First-principles data

We ran r²SCAN on MgO₄PdZn in Imma and found that its C11 is 235 GPa, its C12 is 91.4 GPa, its C13 is 122 GPa, its C22 is 317 GPa, its C23 is 132 GPa and its C33 is 217 GPa. We ran r²SCAN on BaGe₂LaRu₂ in P4mm and found that its C11 is 142 GPa, its C12 is 52.8 GPa, its C13 is 20.9 GPa, its C33 is 29.6 GPa, its C44 is 15.4 GPa and its C66 is 69.6 GPa. When Ag₃F₆Ir in P2₁/c is calculated with r²SCAN, the C11 is 71.7 GPa, the C12 is 72.2 GPa, the C13 is 50.1 GPa, the C22 is 84.1 GPa, the C23 is 53.1 GPa and the C33 is 56.4 GPa. We ran r²SCAN on Cu₂F₂H₃KO₈P₂ in C2/m and found that its C44 is 22.9 GPa, its C55 is 29.4 GPa, its C66 is 24.9 GPa, its C15 is 19.2 GPa, its C25 is -0.9 GPa and its C35 is 4.0 GPa. We ran r²SCAN+U on Co₆F₁₁O in Amm2 and found that its C11 is 212 GPa, its C12 is 92.8 GPa, its C13 is 102 GPa, its C22 is 208 GPa, its C23 is 31.4 GPa and its C33 is 230 GPa. When Cu₂GaY₂ in Cmmm is calculated with r²SCAN, the C11 is 108 GPa, the C12 is 67.9 GPa, the C13 is 76.6 GPa, the C22 is 144 GPa, the C23 is 39.8 GPa and the C33 is 97.4 GPa. We ran r²SCAN+U on ZnMnSnF6 in P-31c and found that its C11 is 114 GPa, its C12 is 70.7 GPa, its C13 is 60.1 GPa, its C33 is 69.5 GPa, its C44 is 29.7 GPa and its C15 is 9.2 GPa. We ran r²SCAN+rVV10 on K₆OSe₂ in P-3m1 and found that its C11 is 39.8 GPa, its C12 is 9.4 GPa, its C13 is 16.3 GPa, its C33 is 39.1 GPa, its C44 is 14.9 GPa and its C14 is 0.5 GPa. When CHf₃Sn in Cmcm is calculated with r²SCAN, the C11 is 256 GPa, the C12 is 106 GPa, the C13 is 98.3 GPa, the C22 is 164 GPa, the C23 is 110 GPa and the C33 is 289 GPa. We ran r²SCAN on Sr3Zn8In3 in Immm and found that its C11 is 98.7 GPa, its C12 is 45.0 GPa, its C13 is 15.4 GPa, its C22 is 66.4 GPa, its C23 is 35.7 GPa and its C33 is 94.7 GPa. We ran r²SCAN on Au₆Cu₂In in C2/m and found that its C44 is 47.2 GPa, its C55 is 24.2 GPa, its C66 is 44.3 GPa, its C15 is -0.7 GPa, its C25 is 0.8 GPa and its C35 is -3.4 GPa. When FeMn₂ in I4/mmm is calculated with r²SCAN, the C11 is 107 GPa, the C12 is 101 GPa, the C13 is 87.7 GPa, the C33 is 118 GPa, the C44 is 111 GPa and the C66 is 112 GPa.